DFT results

intermetallic Sc4PdNi2Zn (R-3m); PBEsol; unit cell volume (hexagonal axes) 395.4 Å³; number of atoms in the cell 24
ZnSbAs (P3m1); optB86b-vdW; unit cell volume 65.53 Å³; number of atoms in the cell 3
ErOI (P4/nmm); HSE06+D3; unit cell volume 131.2 Å³; number of atoms in the cell 6; volume per atom 21.87 Å³
lithium mercury chloride Li2HgCl4 (I-42m); PBEsol; unit cell volume 342.4 Å³; number of formula units Z 2; volume per atom 24.46 Å³
ordered Ge0.5Si2.5N4 (Pm); PET-OMat-S (machine-learned potential); unit cell volume 153.2 Å³; number of atoms in the cell 14; volume per atom 10.95 Å³
CuAu2AsSe4 (I-4); r2SCAN+rVV10; unit cell volume (Z = 2) 379.0 Å³
NbB2 (P63/mmc); PET-OMAD-S (machine-learned potential); unit cell volume (Z = 4) 116.5 Å³; volume per atom 9.712 Å³
intermetallic YPt2Ni (P4/mmm); PBEsol; unit cell volume (4 atoms) 63.36 Å³; volume per atom 15.84 Å³
lithium beryllium antimonide LiBeSb (P63/mmc); r2SCAN+D3(BJ); unit cell volume 114.2 Å³; number of atoms in the cell 6; volume per atom 19.03 Å³
tungsten telluride WTe2 (P-6m2); rev-vdW-DF2; unit cell volume 86.92 Å³; number of formula units Z 1; volume per atom 28.97 Å³
gallium nitride GaN; PBE+D3(BJ); unit cell volume (4 atoms) 47.78 Å³
Pb2CdS2Se (P3m1); LDA; unit cell volume 143.2 Å³; number of atoms in the cell 6; volume per atom 23.86 Å³